{"compound": "S4 Se2 Sn2 Zr1", "space_group": "C2/m", "system": "-1.5% biaxial strain parallel to (001)", "method": "HSE06+D3", "longest S–neighbour distance in the first coordination sphere [Å]": 2.580, "εzz (z normal to the (001) plane) [%]": 0.891}